First-principles data

The Te_As defect in monoclinic zinc diarsenide (Wyck. 4e, frac. coords 0.39 0.58 0.72, defect's lowest-energy growth limit) was studied in r²SCAN with HSE06 band edges, where its midgap formation energy equals 1.08 eV.
Within r²SCAN+rVV10 with HSE06 band edges, the La_Ba defect in BaSb2Se4 (P2_1/c) (Wyck. 4e, frac. coords 0.34 0.7 0.9, defect's lowest-energy growth limit) (remark: further charges may be stable) is found to have a midgap formation energy of 0.06 eV.
Within r²SCAN with HSE06 band edges, the O_i defect in orthorhombic barium indium oxide (under the most favorable growth conditions for the defect) (remark: further charges may be stable) is found to have a midgap formation energy of 0.74 eV.
Within r²SCAN with HSE06 band edges, the Li_Mg defect in SrMg2S3 (P-3m1) (under the most favorable growth conditions for the defect) (remark: further charges may be stable) is found to have a midgap formation energy of -0.27 eV.
The Va_S defect in wurtz-stannite AgCd2GaS4 (Wyckoff site 4b, x = 0.23, y = 0.67, z = 0.61, growth conditions minimizing the defect formation energy) was studied in r²SCAN with HSE06 band edges (remark: further charges may be stable), where its midgap formation energy equals 2.03 eV.
Within r²SCAN with HSE06 band edges, the Cd_Cu defect in orthorhombic copper cadmium germanium sulfide (under the most favorable growth conditions for the defect) (remark: further charges may be stable) is found to have a midgap formation energy of 0.60 eV.
The Pb_Li defect in Rb2Li14Pb3O14 (Immm) (Wyckoff 16o, x = 0.23, y = 0.34, z = 0.13, most favourable growth conditions for forming this defect) was studied in r²SCAN with HSE06 band edges (remark: further charges may be stable), where its midgap formation energy equals 1.81 eV.
Mg on Pr's site in LiPrO2 (P21/c) (in the growth that favours it most) was studied in r²SCAN with HSE06 band edges, where its midgap formation energy equals 0.83 eV.
The Si_B defect in KNa2BO3 (Pmmn) (under the most favorable growth conditions for the defect) was studied in r²SCAN with HSE06 band edges, where its midgap formation energy equals 1.78 eV.
The Va_Ba defect in BaAs2 (P2_1/c) (at (0, 0, 0) on Wyckoff site 2a, growth optimized to form this defect) was studied in r²SCAN+rVV10 with HSE06 band edges (remark: The perfect crystal gains by a distortion that a defect or a carrier set off in another calculation, so it is probably unstable at 0 K, and these numbers are for the undistorted form), where its midgap formation energy equals 1.08 eV.
Within r²SCAN with HSE06 band edges, the Sn_Bi defect in Zr2Pt2GaBi (I-42d) (under the most favorable growth conditions for the defect) is found to have a midgap formation energy of 0.03 eV.
Within r²SCAN+rVV10 with HSE06 band edges, the Ta_i defect in rhombohedral diantimony tritelluride (R-3m) (under the most favorable growth conditions for the defect) is found to have a midgap formation energy of 2.56 eV.